DFT results

Task: estimate the r²SCAN result for the neutral Zr vacancy (V_Zr) in Zr2CuSi4 (Cmcm) (4c position, (x, y, z) = (0, 0.05, 0.25), zirconium-rich environment).
Answer: E_f 4.39 eV

Task: estimate the GGA-PBEsol result for the neutral Ag vacancy (V_Ag) in Pt4AgZn5 (P4/mmm) (pure-element reservoirs, 40-atom supercell).
Answer: E_f 0.68 eV

Q: What does r2SCAN+U give for the neutral O vacancy (V_O) in Ca3WO6 (R3) (under oxygen-rich conditions)?
A: The E_f is 5.98 eV.

Q: What does r2SCAN+rVV10 give for the neutral Ta vacancy (V_Ta) (next to 5 Se and 1 Te) in Ta2Mo2Se5Te3 (P1) (pure-element reservoirs, 24-atom supercell)?
A: The E_f is 3.37 eV.

Q: What does r²SCAN give for a neutral Sc vacancy in SrScSi4N7 (P63mc) (Sc-rich)?
A: The E_f is 12.58 eV.

Q: What does HSE give for the neutral S vacancy (V_S) (next to 1 La, 2 Na and 3 Sr) in NaSr2LaS4 (P2/m) (pure-element reservoirs, 32-atom supercell) (remark: doubtful: it includes the strain energy of another functional's geometry)?
A: The E_f is 4.66 eV.

Task: estimate the r²SCAN result for a neutral Ba vacancy in Ba3Ge4 (Cmmm) (site 4j at 0 0.34 0.5, Ba-rich).
Answer: E_f 2.50 eV

Task: estimate the r²SCAN result for the neutral Ni vacancy (V_Ni) (site 3 of 3) in FeNi7 (P4/mmm) (Fe-rich case, periodic cell with 32 atoms).
Answer: E_f 1.32 eV

Task: estimate the r²SCAN result for neutral Sc on the Rh site (Sc_Rh) in Sc5Rh2Au (Fmmm) (pure-element reservoirs, 32-atom supercell).
Answer: E_f 3.70 eV

Q: What does PET-OMat-S (machine-learned potential) give for a neutral Ga vacancy (next to 4 N) in Ga3N2As (P63mc) (48-atom cell, from the pure elements)?
A: The E_f is 2.48 eV.

Q: What does PET-OMat-S (machine-learned potential) give for a neutral La-on-In antisite (12-fold site) in LaAuIn5 (P4/mmm) (28-atom cell, from the pure elements)?
A: The E_f is 0.47 eV.

Task: estimate the GGA-PBEsol result for neutral Fe on the Co site (Fe_Co) (site 2 of 2) in Fe4Co3Ni (R-3m) (pure-element reservoirs, 32-atom supercell).
Answer: E_f -0.01 eV

Task: estimate the r²SCAN result for the neutral Ru vacancy (V_Ru) in Ru2B3 (P63/mmc) (under ruthenium-rich conditions).
Answer: E_f 3.90 eV

Q: What does SOGGA give for the neutral La vacancy (V_La) in La2Au3AgAl4 (P-4m2) (pure-element reservoirs, 30-atom supercell) (remark: doubtful: it includes the strain energy of another functional's geometry)?
A: The E_f is 4.40 eV.

Q: What does r²SCAN give for neutral Ta on the Ti site (Ta_Ti) (site 1 of 2) in Ti3Ta2NbRu6 (I4/mmm) (pure-element reservoirs, 24-atom supercell)?
A: The E_f is 1.21 eV.

Q: What does PBEsol+D3 give for the neutral O vacancy (V_O) (site 1 of 4) in RbLiCd3O4 (Cm) (pure-element reservoirs, 27-atom supercell) (remark: doubtful: it includes the strain energy of another functional's geometry)?
A: The E_f is 3.22 eV.

Q: What does r²SCAN give for a neutral Y vacancy in Y2Mo3Si4 (P21/c) (Y-rich)?
A: The E_f is 3.41 eV.

Q: What does GGA-PBEsol give for a neutral Al vacancy in LaGa6Al (P4/mmm) (32-atom cell, from the pure elements)?
A: The E_f is 0.23 eV.

Q: What does r²SCAN give for a neutral Cu interstitial in K2AlH5 (P4/mmm) (32-atom cell, from the pure elements)?
A: The E_f is 2.26 eV.

Q: What does r²SCAN give for the neutral Cu vacancy (V_Cu) in wurtzstannite Cu2ZnSiSe4 (under copper-rich conditions)?
A: The E_f is 0.04 eV.

Q: What does SevenNet-0 (machine-learned potential) give for a neutral La-on-Mg antisite in MgLa2Y (P4mm) (32-atom cell, from the pure elements)?
A: The E_f is 0.38 eV.

Task: estimate the r2SCAN+rVV10 result for the neutral Br vacancy (V_Br) in zero-dimensional perovskite Cs4PbBr6 (under bromine-rich conditions).
Answer: E_f 3.34 eV

Task: estimate the PET-OMat-S+D3(BJ) (machine-learned potential) result for neutral Ga on the Al site (Ga_Al) (next to 1 P and 3 Sb) in GaAl4P2Sb3 (Imm2) (pure-element reservoirs, 30-atom supercell).
Answer: E_f 0.06 eV

Q: What does GGA-PBEsol give for neutral P on the As site (P_As) (site 2 of 5) in In4Al4P3As5 (Cm) (pure-element reservoirs, 32-atom supercell)?
A: The E_f is -0.14 eV.